[DFT-r2SCAN] Fe2 Mn1 in Fmmm (remark: another spin order may be lower): magnetic moment per formula unit = 5.42 μB
[r2SCAN+rVV10] Hg2Zn3Te5 in I-42d: total magnetization per formula unit = 0.00 μ_B